DFT results

Within DFT (r2SCAN), the (001) Fe₇Co surface [C2/m] (terminated by half a layer of Fe over Fe, Fe, Fe and Co) is found to have a surface energy per unit area of 2.65 J/m^2.

C₉H₂₇Ge₄ [R3̄] was studied in r²SCAN+rVV10, where its VB1–VB2 splitting equals 0.00 eV.